Pd2NCl (P42, tetragonal)
functional: PET-MAD-S 1.6 (machine-learned potential)
volume of the unit cell: 305.3 Å³
number of atoms in the cell: 16

CSi7 (I-42m, tetragonal)
functional: CHGNet 0.3.0 (machine-learned potential)
volume of the unit cell (Z = 2): 276.0 Å³

Sn2Nb (Fddd, orthorhombic)
functional: PET-MAD-S 1.6 (machine-learned potential)
volume of the unit cell (48 atoms): 1077 Å³

Al3InSb2As2 (Cm, monoclinic)
functional: PBEsol
volume of the unit cell: 435.7 Å³
number of formula units Z: 2

YAsO3 (R3m, rhombohedral)
functional: PBEsol
volume of the unit cell (hexagonal axes): 257.1 Å³
number of atoms in the cell: 15

wurtzite ZnS (P63mc, hexagonal)
functional: LDA
volume of the unit cell: 74.32 Å³
number of formula units Z: 2

HfZrAsP (P63mc)
functional: MS2
volume of the unit cell (8 atoms): 150.3 Å³

Mn2DySi2 (I4/mmm, tetragonal)
functional: PBEsol
volume of the unit cell (Z = 2): 150.5 Å³